Compound & Symmetry & System & Method & Remark & Result \\
\hline
Pu$_3$Pa$_2$ThP$_6$ & C2/m, monoclinic & - & DFT (r2SCAN) & - & Pa local moment 0.04 Bohr magnetons \\
Pu$_2$SeS$_2$ & Immm, orthorhombic & - & r2SCAN+rVV10 & - & magnitude of the Pu spin magnetic moment with spin-orbit coupling 4.52 Bohr magnetons \\
Be in place of Ga at the interface of Pd(001) on GaAs(001) & - & 1.56×10¹⁴ per cm² & hybrid DFT (HSE06) & a nearly equal site gives another shift; the reference site may not be converged; a lone dopant may differ; an idealized interface; the same calculation in r2SCAN failed its lab check on Si and Ge & interface segregation energy with respect to a bulk-like site in GaAs -0.62 eV \\
Zr$_2$Sc$_3$N$_4$ & C2/m, monoclinic & - & DFT (r2SCAN) & - & reflectivity at 450 nm 36 %; reflectivity at 550 nm 47 %; reflectivity at 633 nm 48 %; reflectivity at 650 nm 49 % \\